rhombohedral double perovskite Ba2BiTaO6 ((10-10) in-plane biaxial strain of +2%, no out-of-plane cell relaxation) was studied in GGA-PBEsol, where its energy relative to the unstrained cell equals 10.41 meV/atom and its mean in-plane stress, positive in tension equals 5.259 GPa.